| Crystal | Symmetry | System | Method | Remark | Result |
|---|---|---|---|---|---|
| Rb2AgBi | Cmcm | - | LDA | - | volume 35.7 Å³/atom |
| orthorhombic As3P | Cmcm | - | r2SCAN | - | mean Bader charge (As) 0.07 e; mean Bader charge (P) -0.21 e |
| a-Hf0.5Nb0.5O1.64N0.41 on top of GaN | - | - | r2SCAN with hybrid band edges | a learned potential made the glass | hole barrier 0.237 eV |
| rhombohedral NaZr2AsTe2 | R-3m | (11-20) surface plane, 4.0 Å thick layer | PBEsol | - | density of states within about 0.2 eV of the Fermi level 0.439 states/eV per atom |
| hexagonal Sr4Au9Ga13 | P-6m2 | - | r2SCAN | - | plasma frequency 3.77 eV; rms Fermi velocity 5.46 ×10⁵ m/s; resistivity times mean free path 20.1 ×10⁻¹⁶ Ω m²; lowest plasma frequency 2.88 eV; highest plasma frequency 5.10 eV; resistivity times mean free path along best axis 11.3 ×10⁻¹⁶ Ω m² |
| monoclinic Co5Ir | C2/m | - | r2SCAN | - | log moment slope with log volume 0.46; hydrostatic bulk modulus 213 GPa |
| tetragonal SrRhGeSi2 | I4mm | - | r2SCAN | - | electrons per atom (filled shells, Rh 4d) 8.5; band centre from the Fermi level (filled shells, Rh 4d) -3.12 eV; electrons per atom (filled shells, Ge 4s) 1.5; band centre from the Fermi level (filled shells, Ge 4s) -8.48 eV; electrons per atom (filled shells, Ge 4p) 3.0; band centre from the Fermi level (filled shells, Ge 4p) -3.18 eV |
| rhombohedral Te2Se | R3m | - | rev-vdW-DF2 | - | lowest optical phonon at the zone centre (negative if imaginary) 89.06 cm⁻¹; mean lattice thermal conductivity at 300 K 3.116 W/(m K); lattice thermal conductivity across the c axis at 300 K 4.132 W/(m K); lattice thermal conductivity along the c axis at 300 K 1.083 W/(m K); mean lattice thermal conductivity at 300 K with a single isotope of each element 3.148 W/(m K) |
| tetragonal SrCa2Ti2O7 | I4/mmm | - | r2SCAN | - | electronic permittivity 4.94; refractive index 2.22; birefringence 0.016; reflectance below the gap 0.144; electronic polarisability 19.9 Å³ per formula unit; highest polar longitudinal frequency 791 cm-1 |
| tetragonal Tl4SrTe3 | I4/mcm | temperature: 600, bands: hse06, carriers: holes, doping: 19 | strained cells' levels (r2SCAN, without spin-orbit coupling) | - | holes' deformation potential 2.7 eV |
| orthorhombic Sr4InN | Cmcm | - | r2SCAN+rVV10 | - | quadrupole coupling size (N) 0.473 MHz; highest NQR line (N) 0.458 MHz |
| monoclinic K2Li2CdF6 | C2/m | - | r2SCAN | - | energy above hull 69 meV/atom; cohesive energy 3.87 eV/atom; density 3.19 g/cm³ |